Simulation summary

## tetragonal ZnSiN2 (I-42d, no. 122)
r2SCAN meta-GGA results
vibrational frequency with the highest IR intensity: 718 1/cm
integrated intensity of the strongest infrared absorption band: 1354 km/mol
total IR intensity: 4111 km/mol
highest polar LO phonon frequency: 1020 1/cm

## La2NICl2 (C2/m)
r²SCAN+rVV10 results
average Bader volume of La: 21.1 Å3
average Bader volume of N: 18.8 Å3
average Bader volume of I: 47.8 Å3
average Bader volume of Cl: 29.1 Å3

## tetragonal Al5PdNi4 (P4/mmm, no. 123)
r2SCAN meta-GGA results
orbital-resolved DOS at EF for Ni 3d (eV⁻¹ per Ni atom): 0.46
orbital-resolved DOS at EF for Pd 4d (eV⁻¹ per Pd atom): 0.22
orbital-resolved DOS at EF for Al 3p (eV⁻¹ per Al atom): 0.25

## C17H14N2O2 (P-1)
HSE06 hybrid DFT results
calculated smallest direct band-gap energy Eg,dir: 3.49 eV
calculated band gap including spin-orbit coupling: 3.46 eV

## NiZn2 (Pnma)
r2SCAN meta-GGA results
absorption cross section per unit volume of a small sphere in water from 400 to 700 nm: 18 μm²/μm³
absorption cross section per unit volume of a small sphere in water from 700 to 1350 nm: 4.0 μm²/μm³

## monoclinic Ni2Pd4Si5Ge3 (Cm, no. 8)
HSE12s results
electronic DOS in a window of about ±0.4 eV centered on the Fermi energy: 0.262 states/eV per atom

## orthorhombic CaSF (Cmce, no. 64), at T = 600 K
r2SCAN meta-GGA results
median mean free path of heat carriers: 4.2 nm
κ-weighted median phonon speed: 3.2 km/s
median lifetime of the phonons responsible for heat conduction: 1.1 ps

## trigonal Cr2VS6 (P-31m, no. 162)
rVV10 results
average volume per atom: 17.9 Å3/atom

## rhombohedral CuFeP2O8 (R3, no. 146)
r²SCAN+U shifted to the HSE06 gap results
static refractive index n(0): 2.78
ε∞: 7.74
real part of the complex refractive index at 589 nm: 1.72
birefringence Δn at long wavelengths: 0.167
589 nm birefringence: 0.102
threshold energy for direct absorption of 1 per micrometer: 1.11 eV

## tetragonal In3Co (P42/mnm, no. 136), at T = 600 K
r2SCAN meta-GGA results
remark: metallic, and in good metals electrons carry most of the heat; by r2SCAN, their part is 17 W/(m K) at 300 K; the lattice part leaves out scattering by electrons, so may be too high
lattice heat conductivity: 0.93 W/mK
κL (isotopically pure): 0.93 W/mK
phonon thermal conductivity for a grain size of 100 nm: 0.81 W/mK
phonon thermal diffusivity: 0.47 mm²/s
ρc_v: 2.00 MJ/(m³ K)
heat-capacity-weighted anharmonic linewidth (% of frequency): 5.7

## smithsonite (ZnCO3), N substituting for O, under the most favorable growth conditions for the defect
r²SCAN with HSE06 band edges results
ΔHf (EF = E_VBM + Eg/2): 2.34 eV

## rhombohedral GaMn2VO6 (R3, no. 146), biaxially strained by +0.8% in the (0001) plane
r2SCAN meta-GGA results
average volume per atom: 10.2 Å3/atom

## orthorhombic Mo2NH2 (Fdd2, no. 43)
r2SCAN meta-GGA results
heat of formation: 0.02 eV/atom

## orthorhombic BaCu2Se2(101)/cubic Ge(111)
r²SCAN+rVV10 with HSE06 band edges results
barrier height for holes going from BaCu2Se2 to Ge: -0.902 eV
barrier height for electrons going from Ge to BaCu2Se2: 0.117 eV

## cubic CuIrRhTi (F-43m, no. 216)
r2SCAN meta-GGA results
average volume per atom: 13.7 Å3/atom

## Ba2Y2O5 (C2/m), electrons
HSE06 + SOC results
peak τ-scaled power factor σS²/τ at 300 K: 7.1 ×10¹⁰ W/(m K² s)
peak τ-scaled power factor σS²/τ at 600 K: 20 ×10¹⁰ W/(m K² s)
peak τ-scaled power factor σS²/τ at 900 K: 35 ×10¹⁰ W/(m K² s)

## orthorhombic FeWLa (Imma, no. 74)
DFT (PBEsol) results
average volume per atom: 18.1 Å3/atom

## tetragonal Zn3TiZr12 (P4/mmm, no. 123)
r2SCAN meta-GGA results
reflectance (λ = 450 nm): 56 %
reflectance (λ = 550 nm): 59 %
reflectance (λ = 633 nm): 62 %
reflectance (λ = 650 nm): 63 %

## rhombohedral FeCsF6 (R-3m, no. 166)
MACE-MPA-0 (machine-learned potential) results
remark: doubtful: it relaxed to a cell whose proportions differ from the given one's by over 8%
modulus of rigidity (Hill average): 10.19 GPa
modulus of elasticity (Hill average): 25.74 GPa
C11: 37.47 GPa
C12: 20.46 GPa
C13: 7.01 GPa
C33: 26.38 GPa

## orthorhombic Cd3Ho (Cmcm, no. 63)
r2SCAN meta-GGA results
(1/ρ)(dρ/dT) at 300 K: 0.34 % per K
specific electrical resistance at 77 K: 4.0 μΩ·cm
ρ_wire (8 nm, 300 K, best of three axes): 26 μΩ·cm
current-weighted average electron MFP ⟨ℓ⟩ at 300 K: 9.3 nm
transport relaxation time τtr (Drude model, 300 K): 12 fs
κe (Wiedemann–Franz, 300 K): 40 W/mK

## orthorhombic Al2InN3 (Cmc21, no. 36), mobile electrons
HSE06 + SOC results
thermopower S with 1e+18 carriers/cm³ at 900 K: -476 μV/K
thermopower S with 1e+19 carriers/cm³ at 900 K: -281 μV/K
thermopower S with 1e+20 carriers/cm³ at 900 K: -114 μV/K

## cubic Al2IrCr (Fm-3m, no. 225)
PET-OMat-S (machine-learned potential) results
longitudinal sound velocity vl (polycrystalline): 5.525 km/s
polycrystalline shear wave velocity: 3.085 km/s
Debye temperature (elastic): 425.6 K

## tetragonal Sc2Sr2BaO6 (I4/mmm, no. 139)
r²SCAN+D3(BJ)-ATM results
directionally averaged hole effective mass (harmonic mean): 1.361 mₑ

## tetragonal GaNi7P2 (I4/mmm, no. 139), (1 0 0) face, film thickness 3.6 Å
optPBE-vdW results
remark: doubtful: it includes the strain energy of another functional's geometry
surface energy γ: 1.72 J m⁻²

## orthorhombic MoZn3N4 (Pmn21, no. 31)
DD-r²SCANH with spin-orbit coupling results
calculated band gap Eg: 3.45 eV

## triclinic Ag2BaGeSe3S (P1, no. 1)
r²SCAN + SOC results
remark: The undoped crystal's own electrons and holes change the coefficient by 10 μV/K or more up to 10¹⁹ per cm³ at 900 K, and the second set's often at heavier doping and lower temperature too. Those values hang on the gap, and on giving electrons and holes the same relaxation time. r2SCAN usually makes a gap too narrow. HSE06 gives these bands a gap of 1.13 eV
intrinsic conductivity per unit relaxation time (σ/τ) along the best-conducting principal axis at T = 300 K: 1.1e-05 ×10¹⁸ per Ω m s
intrinsic conductivity per unit relaxation time (σ/τ) along the best-conducting principal axis at T = 600 K: 0.011 ×10¹⁸ per Ω m s
intrinsic conductivity per unit relaxation time (σ/τ) along the best-conducting principal axis at T = 900 K: 0.14 ×10¹⁸ per Ω m s
intrinsic conductivity per relaxation time σ/τ at 300 K along the second most conductive axis: 9.8e-06 ×10¹⁸ per Ω m s
intrinsic conductivity per relaxation time σ/τ at 600 K along the second most conductive axis: 0.0096 ×10¹⁸ per Ω m s
intrinsic conductivity per relaxation time σ/τ at 900 K along the second most conductive axis: 0.12 ×10¹⁸ per Ω m s

## chalcopyrite InAlAs2 (I-42d), electrons
r²SCAN + SOC results
peak τ-scaled power factor σS²/τ at 300 K: 4.4 ×10¹⁰ W/(m K² s)
peak τ-scaled power factor σS²/τ at 600 K: 26 ×10¹⁰ W/(m K² s)
peak τ-scaled power factor σS²/τ at 900 K: 63 ×10¹⁰ W/(m K² s)

## monoclinic Ir2Mg3La4 (P2/m, no. 10)
r2SCAN meta-GGA results
ħω_p: 2.74 eV
r.m.s. Fermi speed: 3.56 ×10⁵ m/s
figure of merit ρ0λ: 24.3 ×10⁻¹⁶ Ω m²
plasma frequency along the direction where it is lowest: 2.04 eV
maximum plasma energy ħω_p: 3.25 eV
resistivity × MFP along the best axis: 17.1 ×10⁻¹⁶ Ω m²

## rhombohedral Sn2MgAs2 (R-3m, no. 166)
r²SCAN+rVV10 results
heat of formation: -0.28 eV/atom

## tetragonal Nb2BaK2O7 (I4/mmm, no. 139)
r2SCAN meta-GGA results
O 2p orbital occupancy per atom: 5.0
normalized first moment of the occupied O 2p projected density of states about the VBM: -2.08 eV

## tetragonal PdRhNi6 (P4/mmm, no. 123)
r2SCAN meta-GGA results
L*: 88
CIE a*: -2
b*: 2
metric chroma C*ab: 3

## triclinic VCsOBrCl3 (P1, no. 1), biaxially strained by +2% in the (100) plane
HSE06 hybrid DFT results
calculated minimum direct band gap: 2.245 eV